DFT results

Formula, Space group, Method, Result
rhombohedral Bi3O3Se, R-3, r2SCAN, "conventional cell volume (hexagonal axes, 42 atoms) 884.1 Å³"
cubic Ba2AuSb, Fm-3m, LDA, conventional cell volume (Z = 4) 518.3 Å³; volume per atom 32.40 Å³
FeAl2, Fddd, r2SCAN, conventional cell volume (Z = 8) 300.9 Å³; volume per atom 12.54 Å³
trigonal In6PN5, P31m, r2SCAN, conventional cell volume (Z = 1) 203.6 Å³